DFT results

Crystal & Space group & Method & Result \\
\hline
tetragonal Ni$_{9}$GaAl$_{2}$ & P4/mmm, No. 123 & r²SCAN & plasma energy 4.03 eV; square root of the mean-square Fermi velocity 3.73 ×10⁵ m/s; resistivity–mean free path product (ρλ) 12.7 ×10⁻¹⁶ Ω m²; smallest intraband plasma frequency 3.81 eV; ω$_{p}$,max 4.14 eV; best-axis ρλ 12.1 ×10⁻¹⁶ Ω m² \\
orthorhombic Th$_{2}$S$_{3}$ & Pnma, No. 62 & PBE0 & theoretical minimum direct energy gap 0.51 eV \\